Simulation summary

crystal  space group  method  remark  result
MoO4Sn  I41md  r²SCAN  -  magnetic moment 2.00 μB/formula unit
MnNi2P2  P21/m  r²SCAN+rVV10  -  M_tot per f.u. 0.00 Bohr magnetons
CuSO4  P21/m  r²SCAN+D3(BJ)  not the ground state  net magnetic moment 1.00 μB per formula unit
Mn3Nb2Sc  P4/mmm  HSE12s  doubtful: the run may have ended in a false, metastable or unconverged electronic or spin state  total magnetic moment 3.55 μB per formula unit
AlB6O18ScSr6  R-3  HSE06  -  magnetic moment per formula unit 0.00 μB
UB2O6  C2/c  r²SCAN+rVV10  -  M_tot per f.u. 0.00 Bohr magnetons
Mg2HfO4  P4122  r²SCAN  -  magnetic moment per formula unit 0.00 μB
AuSiY  P63/mmc  r²SCAN  -  net magnetic moment 0.00 μB/formula unit
Br6CaCs2Ge  Fm-3m  r²SCAN+rVV10  -  net magnetic moment 0.00 μB/formula unit
Mg3TiSe5  P2/c  r²SCAN+rVV10  -  magnetic moment 0.00 μB/formula unit
NbMn7O12  Cm  PBE+U  another spin order may be lower  total spin moment per formula unit 30.0 μB
vanadomalayaite (CaO5SiV)  -  r²SCAN+U  the magnetic order is undecided  net magnetic moment 0.00 μB/formula unit
Fe3V5  Cmmm  r²SCAN  doubtful; another spin order may be lower  magnetic moment per formula unit 1.89 μB
CCl2La2  R-3m  r²SCAN+D4  -  total spin moment per formula unit 0.00 μB
BFe6Si2  P-62m  MS-PBEl  -  magnetic moment 12.70 μB/formula unit
Lu2Mn3Ru  P63/mmc  r²SCAN  -  net magnetic moment 0.00 μB/formula unit
FeNi2S3  Pnma  r²SCAN  -  magnetic moment per formula unit 0.00 μB
SrCa2Br6  Pbcn  r²SCAN+rVV10  -  magnetic moment 0.00 μB/formula unit
Co2Ir  C2/m  GGA-PBEsol  -  total spin moment 3.06 μB per formula unit
F12NaRb2V3  R-3m  r²SCAN  another spin order may be lower  total spin moment 5.99 μB per formula unit
gunningite (ZnSO4·H2O)  -  r²SCAN  -  total magnetic moment 0.00 μB per formula unit
MnNb2Ru3  P4/mmm  AM05  another spin order may be lower  total magnetic moment 4.33 μB per formula unit
L21 AlNi2Ta  -  r²SCAN  -  magnetic moment 0.00 μB/formula unit
Bi2O3  Fd-3m  GGA-PBE  -  total magnetic moment 0.00 μB/formula unit
AlSc2  P63/mmc  vdW-DF2  -  total spin moment 0.00 μB per formula unit
Br2Cl2Li2Mn  Pmm2  r²SCAN  another spin order may be lower  total magnetic moment 5.00 μB per formula unit
PdCrO2  R-3m  PBE+U  in its own antiferromagnetic order  magnetic moment 0.00 μB per formula unit
Ru8Sn5Ta3  C2/m  r²SCAN  the magnetic order is undecided  M_tot per f.u. 0.00 Bohr magnetons
Ag2InS4Tl  I-4  r²SCAN+rVV10  -  net magnetic moment 0.00 μB/formula unit
MgV2Se4  Cm  r²SCAN+rVV10  -  total magnetic moment 4.00 μB/formula unit
AlCaF6Li (LiCAF)  -  r²SCAN+rVV10  -  net magnetic moment 0.00 μB/formula unit
Ga2Y  I41/amd  r²SCAN  -  total spin moment 0.00 μB/formula unit